Computed values

formula & symmetry & method & remark & result \\
\hline
platinum disulphide & P-3m1 & PET-OMAD-S+D3(BJ) (machine-learned potential) & - & volume of the conventional unit cell 48.29 Å³; number of atoms in the cell 3 \\
rubidium silver bismuth chloride & I4/m & hybrid DFT (HSE06) & - & conventional cell volume (Z = 2) 618.0 Å³ \\
NiCu$_3$ & Cmmm & DFT (r2SCAN) & - & cell volume (8 atoms) 89.60 Å³ \\
CrMo$_3$N$_4$ & Pm & DFT (r2SCAN) & - & unit cell volume 77.84 Å³; number of atoms in the cell 8 \\
testibiopalladite (PdSbTe) & - & DFT (r2SCAN) & - & cell volume 289.2 Å³; number of formula units Z 4 \\
GaVC2 & No. 156 & DFT (r2SCAN) & doubtful: it relaxed to a cell whose proportions differ from the given one's by over 8% & volume of the conventional unit cell 96.22 Å³; number of atoms in the cell 8 \\
NaPdTl$_2$ & Fm-3m & DFT (r2SCAN) & - & unit cell volume 340.6 Å³; number of formula units Z 4; volume per atom 21.29 Å³ \\
TiW2Ir & P42/mmc & DFT-PBEsol & - & cell volume 121.9 Å³; number of formula units Z 2 \\